SrAg2SeS (space group I4cm) by r2SCAN+rVV10 shifted to the HSE06 gap -> long-wavelength index of refraction 2.44, high-frequency relative permittivity 5.97, n(589 nm) 2.68, Δn(λ → ∞) 0.004, birefringence value (Δn) at λ = 589 nm 0.001, direct optical absorption onset E_onset at 1 μm⁻¹ 1.87 eV
Cs₆Au₂HCl₃ (space group C2/m) by r2SCAN+rVV10 shifted to the HSE06 gap -> long-wavelength index of refraction 1.77, high-frequency relative permittivity 3.12, n(589 nm) 1.83, Δn(λ → ∞) 0.008, birefringence value (Δn) at λ = 589 nm 0.014, νd 17
Cs2LiF3 (space group C2/m) by r2SCAN shifted to the HSE06 gap -> long-wavelength index of refraction 1.51, high-frequency relative permittivity 2.28, n(589 nm) 1.52, Δn(λ → ∞) 0.006, birefringence value (Δn) at λ = 589 nm 0.006, νd 80
Cs3La(AsO4)2 (space group P-3m1) by r2SCAN shifted to the HSE06 gap -> long-wavelength index of refraction 1.71, high-frequency relative permittivity 2.91, n(589 nm) 1.73, Δn(λ → ∞) 0.004, birefringence value (Δn) at λ = 589 nm 0.004, νd 50
Mn₃TeO₈ (space group Cmc2₁) by r2SCAN+U shifted to the HSE06 gap -> long-wavelength index of refraction 2.21, high-frequency relative permittivity 4.90, n(589 nm) 2.34, Δn(λ → ∞) 0.122, birefringence value (Δn) at λ = 589 nm 0.133, direct optical absorption onset E_onset at 1 μm⁻¹ 2.74 eV
CdGeIrO₆ (space group P-31c) by r2SCAN shifted to the HSE06 gap -> long-wavelength index of refraction 2.67, high-frequency relative permittivity 7.11, n(589 nm) 3.72, Δn(λ → ∞) 0.449, birefringence value (Δn) at λ = 589 nm 1.432, direct optical absorption onset E_onset at 1 μm⁻¹ 1.75 eV
strontium bismuth indium oxide (Sr₂BiInO₆) (space group Pn-3) by r2SCAN shifted to the HSE06 gap -> long-wavelength index of refraction 2.10, high-frequency relative permittivity 4.41, n(589 nm) 2.23, direct optical absorption onset E_onset at 1 μm⁻¹ 2.63 eV, computed absorption edge offset above Eg 0.61 eV, direct optical absorption onset E_onset at 10 μm⁻¹ 3.02 eV
YTeI (space group Pmmn) by r2SCAN+rVV10 shifted to the HSE06 gap -> long-wavelength index of refraction 2.46, high-frequency relative permittivity 6.07, n(589 nm) 2.73, Δn(λ → ∞) 0.215, birefringence value (Δn) at λ = 589 nm 0.391, direct optical absorption onset E_onset at 1 μm⁻¹ 2.77 eV
indium aluminum vanadium fluoride (InAlVF₆) (space group P312) by r2SCAN+U shifted to the HSE06 gap -> long-wavelength index of refraction 1.57, high-frequency relative permittivity 2.46, n(589 nm) 1.60, Δn(λ → ∞) 0.017, birefringence value (Δn) at λ = 589 nm 0.022, νd 28
strontium cadmium manganese chloride (SrCdMn₂Cl₈) (space group P2/m) by r2SCAN+U+rVV10 shifted to the HSE06 gap -> long-wavelength index of refraction 1.80, high-frequency relative permittivity 3.25, n(589 nm) 1.83, Δn(λ → ∞) 0.028, birefringence value (Δn) at λ = 589 nm 0.028, νd 36
strontium tin fluoride (SrSn₂F₁₁) (space group Cmmm) by r2SCAN shifted to the HSE06 gap -> long-wavelength index of refraction 1.39, high-frequency relative permittivity 1.92, n(589 nm) 1.39, Δn(λ → ∞) 0.055, birefringence value (Δn) at λ = 589 nm 0.062, νd 65
thallium neptunium plutonium telluride (Tl₃NpPu₂Te₆) (space group C2/m) by r2SCAN+rVV10 shifted to the HSE06 gap -> long-wavelength index of refraction 2.95, high-frequency relative permittivity 8.68, n(589 nm) 3.16, Δn(λ → ∞) 0.137, birefringence value (Δn) at λ = 589 nm 0.251, direct optical absorption onset E_onset at 1 μm⁻¹ 1.57 eV
C₁₆H₁₅BrN₂OS₂ (space group P-1) by r2SCAN+rVV10 shifted to the HSE06 gap -> long-wavelength index of refraction 1.94, high-frequency relative permittivity 3.76, n(589 nm) 2.06, Δn(λ → ∞) 0.471, birefringence value (Δn) at λ = 589 nm 0.665, νd 7.7
Pt2SeS (space group P-4m2) by r2SCAN shifted to the HSE06 gap -> long-wavelength index of refraction 3.34, high-frequency relative permittivity 11.2, n(589 nm) 3.97, Δn(λ → ∞) 0.598, birefringence value (Δn) at λ = 589 nm 1.151, direct optical absorption onset E_onset at 1 μm⁻¹ 1.90 eV
sodium lead zirconium sulfide (Na₂Pb₃ZrS₆) (space group C2/m) by r2SCAN shifted to the HSE06 gap -> long-wavelength index of refraction 2.83, high-frequency relative permittivity 8.03, n(589 nm) 3.21, Δn(λ → ∞) 0.231, birefringence value (Δn) at λ = 589 nm 0.417, direct optical absorption onset E_onset at 1 μm⁻¹ 2.48 eV
BiZnO₂Cl (space group P2₁/m) by r2SCAN shifted to the HSE06 gap + SOC -> long-wavelength index of refraction 2.07, high-frequency relative permittivity 4.26, n(589 nm) 2.13, Δn(λ → ∞) 0.066, birefringence value (Δn) at λ = 589 nm 0.077, νd 24
Sr2AuP (space group Fm-3m) by r2SCAN+rVV10 shifted to the HSE06 gap -> long-wavelength index of refraction 4.12, high-frequency relative permittivity 17.0, n(589 nm) 2.77, direct optical absorption onset E_onset at 1 μm⁻¹ 1.33 eV, computed absorption edge offset above Eg 0.43 eV, direct optical absorption onset E_onset at 10 μm⁻¹ 1.34 eV
rubidium copper manganese chloride (Rb₂Cu₂MnCl₆) (space group C2/m) by r2SCAN+U+rVV10 shifted to the HSE06 gap -> long-wavelength index of refraction 1.79, high-frequency relative permittivity 3.19, n(589 nm) 1.83, Δn(λ → ∞) 0.042, birefringence value (Δn) at λ = 589 nm 0.043, νd 26
strontium scandium phosphide (Sr₃ScP₃) (space group P2₁/c) by r2SCAN+rVV10 shifted to the HSE06 gap -> long-wavelength index of refraction 2.59, high-frequency relative permittivity 6.72, n(589 nm) 2.99, Δn(λ → ∞) 0.085, birefringence value (Δn) at λ = 589 nm 0.163, direct optical absorption onset E_onset at 1 μm⁻¹ 2.36 eV
rubidium manganese oxide (Rb₂Mn₃O₄) (space group C2/c) by r2SCAN+U shifted to the HSE06 gap -> long-wavelength index of refraction 1.89, high-frequency relative permittivity 3.56, n(589 nm) 1.97, Δn(λ → ∞) 0.027, birefringence value (Δn) at λ = 589 nm 0.019, direct optical absorption onset E_onset at 1 μm⁻¹ 2.38 eV
CaMgBiI (space group R-3m) by r2SCAN shifted to the HSE06 gap + SOC -> long-wavelength index of refraction 2.69, high-frequency relative permittivity 7.25, n(589 nm) 3.25, Δn(λ → ∞) 0.069, birefringence value (Δn) at λ = 589 nm 0.219, direct optical absorption onset E_onset at 1 μm⁻¹ 1.81 eV
C₁₂H₆Br₂Cu₂FeN₈ (space group C2/c) by r2SCAN+rVV10 shifted to the HSE06 gap -> long-wavelength index of refraction 2.02, high-frequency relative permittivity 4.08, n(589 nm) 2.19, Δn(λ → ∞) 0.280, birefringence value (Δn) at λ = 589 nm 0.419, direct optical absorption onset E_onset at 1 μm⁻¹ 2.49 eV
LiWP₂O₇ (space group P2₁) by r2SCAN+U shifted to the HSE06 gap -> long-wavelength index of refraction 1.69, high-frequency relative permittivity 2.86, n(589 nm) 1.71, Δn(λ → ∞) 0.021, birefringence value (Δn) at λ = 589 nm 0.023, νd 52
C₆H₉NO₄ (space group P2₁2₁2₁) by r2SCAN+rVV10 shifted to the HSE06 gap -> long-wavelength index of refraction 1.62, high-frequency relative permittivity 2.62, n(589 nm) 1.63, Δn(λ → ∞) 0.056, birefringence value (Δn) at λ = 589 nm 0.060, νd 62